DFT results

r2SCAN meta-GGA gives tetragonal NbCuGeSi (space group P4/nmm, No. 129) an enthalpy of formation of -0.35 eV per atom.
DFT (PBEsol) gives the (112̄0) surface of trigonal TiTa₆Nb₂ (space group P3̄m1, No. 164) (d_slab = 9.2 Å) a theoretical band gap Eg of 0.00 eV.